{"formula": "ZnGa3Sn", "sg": "P21/m", "xc": "r²SCAN", "Fermi-level DOS projected onto Zn 3d orbitals (per eV per Zn atom)": 0.011, "Fermi-level DOS projected onto Ga 4s orbitals (per eV per Ga atom)": 0.077, "Fermi-level DOS projected onto Ga 4p orbitals (per eV per Ga atom)": 0.31, "Fermi-level DOS projected onto Sn 5s orbitals (per eV per Sn atom)": 0.060, "Fermi-level DOS projected onto Sn 5p orbitals (per eV per Sn atom)": 0.31}